formula  symmetry  case  functional  result
(100)-oriented InPd2La2 surface  P4/mbm  half a layer of In termination above Pd  r²SCAN  outer atoms move out from slab middle (In) -0.31 Å
SrPdWO6  P312  (11-20) surface, ending in O over O  r²SCAN  outer atoms move out from slab middle (O) -0.25 Å
(110)-oriented Y2C3N6 surface  C2/m  CN2 termination above Y  r²SCAN  outer atoms move out from slab middle (C) -0.10 Å
(001)-oriented Cu3Sr2O4Cl2 surface  I4/mmm  half a layer of Cl termination above Sr  r²SCAN  outer atoms move out from slab middle (Cl) -0.27 Å
(001)-oriented beta-MnB surface  -  MnB termination above MnB  r²SCAN  outer atoms move out from slab middle (Mn) 0.03 Å; outer atoms move out from slab middle (B) -0.10 Å
(100)-oriented La4O4Se2S surface  Amm2  half a layer of LaO termination above Se  r²SCAN  outer atoms move out from slab middle (La) -0.13 Å; outer atoms move out from slab middle (O) -0.20 Å
(001)-oriented ScYSrTe4 surface  P2/m  half a layer of Sr termination above 2 Te  r2SCAN+rVV10  outer atoms move out from slab middle (Sr) -0.41 Å
Lu6Ge4O17  P2/c  (10-1) surface, ending in O over Ge and Lu  r²SCAN  outer atoms move out from slab middle (O) 0.66 Å
(011)-oriented MgCl2O8 surface  P21/c  O termination above half a layer of O, Cl and 2 O  r²SCAN  outer atoms move out from slab middle (O) -0.06 Å
(011)-oriented ScCuBaTe3 surface  Cmcm  Cu termination above 2 Te  r2SCAN+rVV10  outer atoms move out from slab middle (Cu) -0.76 Å
(10-10)-oriented Mg4Bi2O9 surface  P-3c1  O termination above Mg2O, O, O and Bi2O  r²SCAN  outer atoms move out from slab middle (O) -0.01 Å
(11-22)-oriented low-temperature phase BiMn surface  P63/mmc  half a layer of Mn termination above Bi  r²SCAN  outer atoms move out from slab middle (Mn) -2.53 Å
(001)-oriented MnMgSi2O6 surface  C2/c  O termination above O and SiO  r2SCAN+U  outer atoms move out from slab middle (O) -0.42 Å
CuGa2AsSe2  I-4m2  (100) surface, ending in CuGa2AsSe2 over CuGa2AsSe2  r²SCAN  outer atoms move out from slab middle (Ga) -0.50 Å; outer atoms move out from slab middle (Cu) -0.55 Å; outer atoms move out from slab middle (As) 0.27 Å
BaAg2S2  P-3m1  (10-12) surface, ending in S over Ag  r²SCAN  outer atoms move out from slab middle (S) -0.04 Å
cubic CsGeBr3  Pm-3m  (310) surface, ending in half a plane of CsGeBr over 2 Br  r2SCAN+rVV10  outer atoms move out from slab middle (Cs) -0.35 Å; outer atoms move out from slab middle (Ge) 0.02 Å; outer atoms move out from slab middle (Br) -0.14 Å
(010)-oriented CrCoY2O6 surface  P21/c  2 O termination above Y  r2SCAN+U  outer atoms move out from slab middle (O) -0.19 Å
(001)-oriented K3GeO3NH2 surface  P-1  K termination above K and O  r²SCAN  outer atoms move out from slab middle (K) -0.25 Å
Mn3ZnC  Pm-3m  (110) surface, ending in half a plane of Mn over MnZnC  r²SCAN  outer atoms move out from slab middle (Mn) -0.31 Å
(103)-oriented tetragonal Ta2Bi2SrO9 surface  -  half a layer of SrO2 termination above TaO3  r²SCAN  outer atoms move out from slab middle (O) -0.43 Å; outer atoms move out from slab middle (Sr) -0.24 Å
(10-10)-oriented PtSrAs surface  P63/mmc  As (out of PtAs) termination above Pt (out of PtAs) and 2 Sr  r²SCAN  outer atoms move out from slab middle (As) -0.20 Å
(201)-oriented ordered Sr0.25Ca0.75Te surface  Cmmm  SrCa3Te4 termination above SrCa3Te4  r2SCAN+rVV10  outer atoms move out from slab middle (Sr) 0.01 Å; outer atoms move out from slab middle (Ca) -0.14 Å
(010)-oriented BaP8 surface  P-1  P termination above BaP2  r²SCAN  outer atoms move out from slab middle (P) 0.16 Å
(112)-oriented Mn2MoB4 surface  Immm  B termination above MnB  r²SCAN  outer atoms move out from slab middle (B) -0.08 Å